First-principles data

| Compound | Space group | Functional | ΔHf [eV per atom] |
|---|---|---|---|
| ScPtF₆ | P1̄ | r2SCAN | -2.70 |
| LaMo₂SiGeC | P4mm | r2SCAN | -0.51 |
| NaZnVCl6 | P-31c | r²SCAN+U | -1.57 |
| Al₆NP₄As | P3m1 | PBEsol | -0.52 |
| Al₁₆Ti₇OsO₄₀ | Pmm2 | HSE06 | -3.03 |
| W₃Sn | Pm3̄n | PET-OMat-S (machine-learned potential) | 0.39 |
| ordered Rb₀.₅K₀.₅AgTe | P3̄m1 | r2SCAN | -0.77 |
| IrAl₁₅Bi₈As₈ | C2 | r²SCAN+rVV10 | -0.18 |